Simulation summary

Crystal; Symmetry; Functional; Result
MnSc2NpO8; Cmmm, orthorhombic; DFT (r2SCAN); "shortest Mn–O bond length 1.89 Å; shortest Np–O bond length 2.00 Å; shortest Sc–O bond length 2.03 Å"
RbPuSnBr6; P312, trigonal; r²SCAN+U; "shortest Pu–Br bond length 2.89 Å; shortest Sn–Br bond length 2.98 Å; shortest Rb–Br bond length 3.46 Å"